crystal  space group  case  functional  remark  result
orthorhombic BiF3  -  -  r2SCAN  -  square root of the per-axis mean-square displacement (MSD) of Bi at 0 K 0.032 Å; square root of the per-axis mean-square displacement (MSD) of F at 0 K 0.068 Å
CrNiRhPt  Pmmm, orthorhombic  -  r2SCAN  -  d ln μ/d ln V of the magnetic moment μ 1.36; bulk modulus 212 GPa
RbGe3As3  Pnma, orthorhombic  sulfur replacing arsenic (S_{As}), site 4c at 0.12 0.25 0.42, in the growth that favours it most  r2SCAN+rVV10 with HSE06 band edges  -  formation energy (charge +1, Fermi level at VBM) 0.59 eV; formation energy (charge 0, Fermi level at VBM) 1.49 eV; formation energy (charge -1, Fermi level at VBM) 2.06 eV
ilmenite MgTiO3  -  chlorine replacing oxygen (Cl_{O})  r2SCAN with HSE06 band edges  further charges may be stable  number of unpaired spins in charge state +1 0.00; number of unpaired spins in charge state 0 1